DFT results

Formula & Space group & System & Theory & Calculated electronic band gap [eV] & measured \\
\hline
VCa$_{2}$N$_{3}$ & Cmc2$_{1}$, orthorhombic & - & hybrid DFT (HSE06) & 2.95 & - \\
AlFe$_{3}$ & Fm$\bar{3}$m, cubic & +2% isotropic strain within the (111) plane & hybrid DFT (HSE06) & 0.00 & unstrained AlFe3 (Fm-3m): band gap 0 eV (metallic, no gap) \\